Simulation summary

The (H_i + Y_Hf) complex in zircon-type HfSiO4 was studied in HSE06, where its association energy (positive means attraction) for Y_Hf× + H_i• → (Y_Hf–H_i)• equals 0.23 eV, its association energy (positive means attraction) for Y_Hf′ + H_i• → (Y_Hf–H_i)× equals 0.50 eV and its association energy (positive means attraction) for Y_Hf′ + H_i′ → (Y_Hf–H_i)′′ equals -0.26 eV.
Within PET-OMat corrected by r2SCAN, Cu5O2(AsO4)2 in P-1 is found to have a max(α_a, α_b, α_c) − min(α_a, α_b, α_c) for 300–1200 K (MD, DFT-corrected potential) of 10.7 10⁻⁶/K and a magnitude of the mean linear thermal expansion coefficient from 300 to 1200 K of 13.3 10⁻⁶/K.
KVO2(SO4)·H2O in P212121 was studied in r²SCAN, where its electron effective mass m_n* (density of states) equals 9.1 m_e, its CB effective density of states at 300 K equals 6.9e+20 cm⁻³, its energy separation to the next conduction band equals 0.00 eV, its valence-band hole effective mass equals 7.8 m_e, its density of states effective mass of holes equals 9.8 m_e and its 300 K effective density of valence-band states N_V equals 7.7e+20 cm⁻³.
Within r²SCAN, the platinum antimonide Pt3Sb2 in Ibam (spin-unpolarized) is found to have a formation energy from the elements of -0.38 eV per atom.
Within HSE06, the (V_O + N_O) complex in magnesium oxide MgO (remark: shallow levels aren't counted) is found to have a most negative stable charge state of -1 e.
the barium palladium phosphide Ba3Pd4P4 in C2/m was studied in r²SCAN, where its bulk elastic modulus equals 75 GPa.
V_Al× (4-fold site) in zinc aluminum sulfide ZnAl5S8 in I-4m2 (28-atom simulation cell, with respect to the elemental phases) was studied in BEEF-vdW (remark: doubtful: it includes the strain energy of another functional's geometry), where its formation enthalpy equals 0.04 eV.
Within HSE06 + SOC, electron carriers in Rb2PO3F in Pnma is found to have a thermopower at 600 K for a doping level of 1e+18 cm⁻³ of -489 uV/K, a thermopower at 600 K for a doping level of 1e+19 cm⁻³ of -293 uV/K and a thermopower at 600 K for a doping level of 1e+20 cm⁻³ of -120 uV/K.
the magnesium phosphide MgP2 in Pna2_1 was studied in r²SCAN, where its energy above the convex hull equals 63 meV atom⁻¹, its E_coh per atom equals 3.31 eV per atom and its calculated density equals 2.07 g/cm³.
monolayer PbI2 on W(111) was studied in r2SCAN+rVV10, where its work function Φ of the contact equals 4.29 eV.
Within r2SCAN+rVV10, P-3m1 BaMg2Bi2(10-11) on I-42m Zr3GeO8(103) is found to have an interface separation energy of 1.71 J/m2, a shortest film–substrate distance of 1.95 Å and an interface dipole of -1.38 eV.
the potassium lutetium molybdenum oxide KLuMo2O8 in P-3m1 was studied in r²SCAN, where its energy above the convex hull equals 21 meV atom⁻¹, its E_coh per atom equals 5.86 eV per atom and its calculated density equals 4.03 g/cm³.
Within PET-OMat-S (machine-learned potential), the Pd-Rh compound PdRh3 in P4/mmm is found to have an atomic volume of 14.3 A^3/atom.
Within r2SCAN+rVV10, a MoxW1−xTe2 (x = 0.5)/PtSeTe heterobilayer is found to have an interface binding energy of 15.70 meV/Å², a vertical distance between the layers of 3.866 Å and an interface dipole of -0.075 eV.
Pd5Pt5Ru2 in Pmmm (1 + 1 superlattice) was studied in SevenNet-0 (machine-learned potential), where its bulk elastic modulus equals 190 GPa.
Ag_Ga× (5-fold site) in Sr-Ag-Zn-Ga compound Sr2AgZn4Ga3 in P-4m2 (30-atom simulation cell, with respect to the elemental phases) was studied in GAM (remark: doubtful: it includes the strain energy of another functional's geometry), where its formation enthalpy equals 0.44 eV.
CaMg6Zn6 in Immm was studied in r²SCAN, where its interband imaginary permittivity ε″ at 3 eV equals 7.4 and its interband imaginary permittivity ε″ at 5 eV equals 2.1.
Within SevenNet-0 (machine-learned potential), the vanadium cobalt selenide VCo3Se6 in R-3 is found to have a shear modulus (VRH average) of 31.04 GPa, an isotropic Young's modulus in the Voigt–Reuss–Hill (VRH) scheme of 80.42 GPa, an elastic stiffness constant C11 of 104.5 GPa, an elastic stiffness constant C12 of 51.02 GPa, an elastic stiffness constant C13 of 45.62 GPa and an elastic stiffness constant C33 of 96.87 GPa.
BaAt2 in P-3m1 was studied in MVS, where its CBM effective mass equals 0.74 m_e.
C6H20BGaO in P-1 was studied in r2SCAN+rVV10, where its elastic constant C11 equals 16.6 GPa, its elastic constant C12 equals 6.6 GPa, its elastic constant C13 equals 3.8 GPa, its elastic constant C22 equals 18.3 GPa, its elastic constant C23 equals 1.9 GPa and its elastic constant C33 equals 17.0 GPa.
the Mg-La compound MgLa2 in I4/mmm (pressure: 3 GPa) was studied in PBEsol, where its N(E) within ~0.2 eV of E_F equals 1.074 states/eV per atom and its mean carrier speed at the Fermi energy equals 3.776 10⁵ m/s.
the Ta-Ru compound TaRu3 in I4/mmm (fixed WRu3 cell) was studied in PBEsol, where its N(E) within ~0.2 eV of E_F equals 0.984 states/eV per atom, its mean carrier speed at the Fermi energy equals 4.704 10⁵ m/s, its orientationally averaged unscreened plasma frequency equals 7.145 eV, its ħω_p,ab equals 7.136 eV, its unscreened plasma frequency along c equals 7.162 eV and its orientation-averaged ρλ product equals 5.601 10⁻¹⁶ Ω m².
Within HSE06, the magnesium silver fluoride Mg2AgF5 in Cmcm (+2% equibiaxial strain in (001)) is found to have an atomic volume of 13.0 A^3/atom.
CrFeRh2 in I4/mmm was studied in r²SCAN, where its bulk elastic modulus equals 206 GPa.
Within r2SCAN+rVV10 with HSE06 band edges, the P4_2/mnm ruthenium dioxide (110)/Immm Rb2PtS2 (011) interface (remark: this method failed a lab check: a barrier's change between two metals on one substrate) is found to have a Schottky barrier to the conduction band of 1.86 eV and a Schottky barrier to the valence band of 0.546 eV.
the manganese oxide MnO in Pa-3 was studied in r2SCAN+U, where its bulk elastic modulus equals 120 GPa. When MnO (manganosite, Fm-3m) is measured, the bulk modulus is 144 GPa (isothermal, static compression).
Within HSE06, K3(O2)2Cl in Immm is found to have a theoretical minimum vertical gap between the valence and conduction bands of 2.32 eV.
Within r²SCAN, La2TaNb3Au4 in C222 is found to have a N(E) within ~0.2 eV of E_F of 1.268 states/eV per atom.
orthorhombic BaTiO3 was studied in r²SCAN, where its energy above the convex hull equals 0.0 meV atom⁻¹, its E_coh per atom equals 6.46 eV per atom and its calculated density equals 5.95 g/cm³. Experiment gives BaTiO3 (P4mm) a density of 5.9 g/cm³.
Within r²SCAN, Ag2Al3 in P-1 is found to have a width of the hyperbolic region of 0.00 eV and an average interband ε₂ between 800 and 2500 nm of 62.
The (100) face of β′-AgZn (top layer Ag, then Zn and, on the other side, top layer Zn, then Ag) was studied in r²SCAN, where its γ_avg equals 1.19 J/m2 and its mean surface stress (f_xx + f_yy)/2 (tension positive) equals 1.0 N/m.
Tl2Sc6Sb3Te6 in R-3 was studied in r²SCAN, where its total magnetic moment per atom equals 0.00 Bohr magnetons per atom.